Calculated properties

Task: estimate the r2SCAN+U result for CaNiGe2O6 (C2/c).
Answer: highest phonon frequency 888 cm-1, highest longitudinal phonon frequency at gamma 868 cm-1, mean phonon frequency 384 cm-1, Debye temperature of the mean phonon frequency 737 K, widest phonon gap 161 cm-1 and zero point energy 71.4 meV/atom

Task: estimate the r2SCAN+U, by a search for non-collinear orders result for CuFeSc$_{2}$O$_{5}$ (P$\bar{6}$m2).
Answer: net moment with spins free to turn 0.00 μB per formula unit

Q: What does r2SCAN+U+rVV10 give for Fr$_{2}$VCl$_{5}$ (P4/mmm)?
A: The electron effective mass is 27.00 m_e.

Q: What does r2SCAN+rVV10 give for NiAl (110) with a monoclinic Al$_{2}$O$_{3}$ (100) overlayer (remark: an idealized interface; this method failed its lab check)?
A: The inverse interface capacitance with relaxed ions is -0.3 m²/F and the added equivalent oxide thickness with relaxed ions is -0.1 Å.

Task: estimate the r2SCAN shifted to the HSE06 gap result for perovskite SrHfS$_{3}$ (Pnma).
Answer: theoretical onset above band gap 0.06 eV, onset of direct absorption at 10 per μm 2.68 eV, direct absorption at 589 nm 0.00 per μm and efficiency of an ideal solar cell 0.5 μm thick by direct absorption 14.5 %

Task: estimate the GGA-PBEsol result for CsKNaSb (P-3m1) (-3% uniaxial strain along [11-20]) (remark: without LO-TO splitting).
Answer: highest zone-center phonon 160 cm-1

Q: What does r²SCAN give for MgRh$_{2}$In$_{2}$ (Imma)?
A: The shear modulus is 55.8 GPa, the Young's modulus is 141 GPa, the Poisson ratio is 0.27, the density is 8.13 g/cm³, the hydrostatic bulk modulus is 99.5 GPa and the universal anisotropy index is 0.43.

Task: estimate the r²SCAN result for AgGaSeS (Cc) (T = 300 K).
Answer: median free path (heat carriers) 6.3 nm, median speed (heat carriers) 1.5 km/s and median lifetime (heat carriers) 4.7 ps

Q: What does r²SCAN give for MnFeSi (P$\bar{3}$m1)?
A: The density is 6.47 g/cm³, the energy above competing phases is 83 meV/atom, the cohesive energy is 4.46 eV/atom and the states at Fermi level is 0.48 per eV per atom.

Q: What does r2SCAN+rVV10 give for Cs$_{2}$ScPuBr$_{6}$ (Fm$\bar{3}$m)?
A: The volume is 35.5 Å³/atom.

Task: estimate the r²SCAN result for AlPO$_{4}$ (R3c).
Answer: magnetic moment 0.00 μB/atom

Task: estimate the r²SCAN result for Cs2CuF6 (I4/mmm).
Answer: other spins edge below the valence band top 0.75 eV and other spins edge above the conduction band bottom 0.54 eV

Q: What does r2SCAN+U give for BaFe$_{3}$(CO$_{3}$)$_{4}$ (R3)?
A: The magnetic moment is 0.00 μB/atom.

Task: estimate the r²SCAN result for U4PS3 (R-3m).
Answer: magnetisation 0.68 T and spin polarisation at Fermi level 28 %

Q: What does r²SCAN give for eulytite-type Bi$_{4}$Ge$_{3}$O$_{12}$?
A: The mean linear thermal expansion (100 K) is 4.3 ppm/K, the mean linear thermal expansion (200 K) is 6.2 ppm/K, the mean linear thermal expansion (300 K) is 7.1 ppm/K, the mean linear thermal expansion (400 K) is 7.6 ppm/K, the mean linear thermal expansion (500 K) is 7.9 ppm/K and the mean linear thermal expansion (700 K) is 8.2 ppm/K.
Experiment gives Bi4Ge3O12 (I-43d) a linear thermal expansion coefficient of 7.15 10⁻⁶/K (eulytine, single crystal).

Task: estimate the PBEsol+DMFT result for MoNi$_{3}$ (Pmmn).
Answer: largest lasting moment of a d shell in the paramagnet 0.156 μB, largest instantaneous moment of a d shell 1.788 μB and mass enhancement of the quasiparticles 1.335

Task: estimate the MVS result for Sr$_{2}$LuRuO$_{6}$ (P4/mmm) (remark: not the ground state; doubtful).
Answer: spin polarisation near the Fermi level 18.50 %

Q: What does r²SCAN give for AgInS$_{2}$ (R$\bar{3}$m)?
A: The energy above hull is 44 meV/atom, the cohesive energy is 3.33 eV/atom and the density is 5.97 g/cm³.
Experimentally, AgInS2 (chalcopyrite, I-42d) has a density of 5 g/cm³ (X-ray).

Q: What does HSE give for BaCdTiSe$_{4}$ (P2$_{1}$/m) (in the BaSrTiSe$_{4}$ lattice) (remark: doubtful: a control may not isolate what it is meant to, or may not be quite as described)?
A: The theoretical band gap is 2.16 eV.

Q: What does r2SCAN+rVV10 give for SbXeF$_{7}$ (P2$_{1}$/c)?
A: The quadrupole coupling size (Xe) is 709 MHz and the highest NQR line (Xe) is 355 MHz.

Task: estimate the HSE result for a (010)-oriented surface of NbMo$_{5}$ (C2/m) (slab thickness = 4.5 Å).
Answer: work function 4.43 eV

Task: estimate the GGA-PBEsol result for ZrIn$_{2}$Al (I4/mmm) (in the ZrIn$_{2}$Ga lattice).
Answer: resistivity from phonons at 300 K (in the basal plane) 10.55 μΩ cm, resistivity from phonons at 300 K (along c) 11.69 μΩ cm, electron-phonon coupling constant λ 0.188 and electrons' mean free path at 300 K 17.04 nm

Q: What does r²SCAN give for SrTiNi$_{2}$ (P4/mmm)?
A: The reflectance (450 nm) is 40 %, the reflectance (550 nm) is 53 %, the reflectance (633 nm) is 59 % and the reflectance (650 nm) is 60 %.

Q: What does r2SCAN+rVV10 give for Ra2HgO2I2 (C2/m)?
A: The energy above hull is 0.0 meV/atom, the cohesive energy is 3.79 eV/atom, the density is 7.29 g/cm³ and the formation energy with spin-orbit coupling is -1.975 eV/atom.